Calculations on BiPdIrO6 (P42nm) with r²SCAN yield an electric field gradient Vzz at Bi of 18.0 ×10²¹ V/m², a ηQ(Bi) of 0.00, a magnitude of e²qQ/h at the Bi site of 183 MHz and a highest Bi NQR frequency of 30.5 MHz.

Calculations on non-crystalline 76Al2O3-24Ta2O5 (mol%) with r2SCAN+rVV10 (remark: a learned potential made the glass) yield a mass density (ρ) of 4.85 g/cm^3.

Calculations on a disordered solid solution of ZnO0.964Se0.036 (P63mc) with HSE yield a calculated band gap of 2.3 eV.

Calculations on ordered WTe1.5Se0.5 (Pm) with r2SCAN+rVV10 yield a Se a-axis RMS displacement at 298 K of 0.088 angstrom, an rms displacement of Se along the b axis at 298 K of 0.079 angstrom and an rms displacement of Se along c at 298 K of 0.090 angstrom.

Calculations on MgLaCu2 (P63/mmc) with DFT-LDA yield an electronic DOS in a window of about ±0.2 eV centered on the Fermi energy of 0.750 states/eV per atom.

Calculations on Ti2ZnGe3 (Amm2) (under biaxial strain of -2% in the (100) plane) with TASK yield an electronic DOS in a window of about ±0.2 eV centered on the Fermi energy of 0.437 states/eV per atom.

With r2SCAN+U, we obtain for CuPdF4 (P21/c) an energy above the ground-state hull of 67 meV atom⁻¹ and a calculated density of 5.24 g/cm^3.

Calculations on LaAgGa5 (P4/mmm) with r²SCAN yield a distance between the nearest silver and gallium atoms of 2.67 angstrom, a distance between nearest gallium atoms of 2.81 angstrom and a distance between the nearest lanthanum and gallium atoms of 3.10 angstrom.

Calculations on MgNi2Ga (P4/mmm) with r2SCAN+rVV10 yield a V/N of 13 Å3/atom.

With rVV10, we obtain for SOI2 (P21/m) a lowest q = 0 optical phonon frequency ν_opt (minus sign if imaginary) of 29.54 1/cm.

With r²SCAN, we obtain for CaYIr2Ga (Imm2) (under +4.5% shear between [001] and [100]) a lowest q = 0 optical phonon frequency ν_opt (minus sign if imaginary) of 86.65 1/cm.

With r²SCAN, we obtain for SrCuScSe2S (Cmcm) (T = 300 K) a phonon thermal conductivity along the a axis of 4.3 W/(m·K), a phonon thermal conductivity along b of 1.9 W/(m·K) and a c-axis lattice thermal conductivity of 2.8 W/(m·K).